formula & symmetry & method & result \\
\hline
Zr3Pd2Al4 & C2/m & DFT-r2SCAN & energy above the hull (EAH) 93 meV/atom; atomization energy per atom 5.08 eV per atom; electronic DOS g(EF) 0.67 per eV per atom; bare linear specific-heat coefficient γb 14.13 mJ/(mol K²); mass density 6.17 g/cm3 \\
Zr₆AlSn₂ & #189 & DFT-r2SCAN & energy above the hull (EAH) 30 meV/atom; atomization energy per atom 5.41 eV per atom; electronic DOS g(EF) 0.71 per eV per atom; bare linear specific-heat coefficient γb 15.12 mJ/(mol K²); mass density 6.65 g/cm3; formation enthalpy with spin-orbit coupling -0.498 eV per atom \\
Li₃Mn₂PuSe₆ & #12 & DFT-r2SCAN & energy above the hull (EAH) 12 meV/atom; atomization energy per atom 3.72 eV per atom; electronic DOS g(EF) 0.34 per eV per atom; bare linear specific-heat coefficient γb 9.7 mJ/(mol K²); mass density 5.66 g/cm3; formation enthalpy with spin-orbit coupling -1.258 eV per atom \\
ordered Ta₀.₁₂₅Nb₀.₈₇₅ & #139 & DFT-r2SCAN & energy above the hull (EAH) 3 meV/atom; atomization energy per atom 6.62 eV per atom; electronic DOS g(EF) 1.40 per eV per atom; bare linear specific-heat coefficient γb 3.30 mJ/(mol K²); mass density 9.57 g/cm3; formation enthalpy with spin-orbit coupling -0.001 eV per atom \\
CaAu₃AlSn & #15 & DFT-r2SCAN & energy above the hull (EAH) 112 meV/atom; atomization energy per atom 3.68 eV per atom; electronic DOS g(EF) 0.29 per eV per atom; bare linear specific-heat coefficient γb 4.14 mJ/(mol K²); mass density 9.89 g/cm3; formation enthalpy with spin-orbit coupling -0.485 eV per atom \\
HfTiCAs & #186 & DFT-r2SCAN & energy above the hull (EAH) 44 meV/atom; atomization energy per atom 6.41 eV per atom; electronic DOS g(EF) 0.62 per eV per atom; bare linear specific-heat coefficient γb 5.84 mJ/(mol K²); mass density 8.91 g/cm3; formation enthalpy with spin-orbit coupling -1.031 eV per atom \\
Ru₂CrSb & #225 & DFT-r2SCAN & energy above the hull (EAH) 4 meV/atom; atomization energy per atom 4.76 eV per atom; electronic DOS g(EF) 0.77 per eV per atom; bare linear specific-heat coefficient γb 7.24 mJ/(mol K²); mass density 10.44 g/cm3; formation enthalpy with spin-orbit coupling -0.097 eV per atom \\
WIrZn & #129 & DFT-r2SCAN & energy above the hull (EAH) 47 meV/atom; atomization energy per atom 5.73 eV per atom; electronic DOS g(EF) 0.31 per eV per atom; bare linear specific-heat coefficient γb 2.16 mJ/(mol K²); mass density 16.81 g/cm3; formation enthalpy with spin-orbit coupling -0.197 eV per atom \\
BaCuMg₂S₄ & #63 & DFT-r2SCAN & energy above the hull (EAH) 103 meV/atom; atomization energy per atom 4.06 eV per atom; electronic DOS g(EF) 0.52 per eV per atom; bare linear specific-heat coefficient γb 9.76 mJ/(mol K²); mass density 3.79 g/cm3 \\
Zr₃FeRh₂ & #123 & DFT-r2SCAN & energy above the hull (EAH) 54 meV/atom; atomization energy per atom 6.01 eV per atom; electronic DOS g(EF) 0.71 per eV per atom; bare linear specific-heat coefficient γb 10.08 mJ/(mol K²); mass density 8.57 g/cm3 \\
RhPt₄In & #12 & DFT-r2SCAN & energy above the hull (EAH) 54 meV/atom; atomization energy per atom 5.34 eV per atom; electronic DOS g(EF) 1.06 per eV per atom; bare linear specific-heat coefficient γb 15.06 mJ/(mol K²); mass density 17.64 g/cm3; formation enthalpy with spin-orbit coupling -0.228 eV per atom \\
MgRhGe₂ & #63 & DFT-r2SCAN & energy above the hull (EAH) 43 meV/atom; atomization energy per atom 4.14 eV per atom; electronic DOS g(EF) 0.33 per eV per atom; bare linear specific-heat coefficient γb 3.12 mJ/(mol K²); mass density 6.84 g/cm3 \\
Sc6Ag5Al & Cmmm & DFT-r2SCAN & energy above the hull (EAH) 0.0 meV/atom; atomization energy per atom 3.81 eV per atom; electronic DOS g(EF) 0.69 per eV per atom; bare linear specific-heat coefficient γb 19.4 mJ/(mol K²); mass density 5.81 g/cm3 \\
Ba₃Pd₂As₂ & #71 & r2SCAN+rVV10 & energy above the hull (EAH) 43 meV/atom; atomization energy per atom 4.14 eV per atom; electronic DOS g(EF) 0.33 per eV per atom; bare linear specific-heat coefficient γb 5.39 mJ/(mol K²); mass density 6.35 g/cm3 \\
Ba2SrCa & Pmmm & DFT-r2SCAN & energy above the hull (EAH) 30 meV/atom; atomization energy per atom 1.97 eV per atom; electronic DOS g(EF) 0.72 per eV per atom; bare linear specific-heat coefficient γb 6.80 mJ/(mol K²); mass density 2.89 g/cm3 \\
MnAu₈In₂ & #12 & DFT-r2SCAN & energy above the hull (EAH) 49 meV/atom; atomization energy per atom 3.36 eV per atom; electronic DOS g(EF) 0.29 per eV per atom; bare linear specific-heat coefficient γb 7.5 mJ/(mol K²); mass density 15.51 g/cm3; formation enthalpy with spin-orbit coupling -0.144 eV per atom \\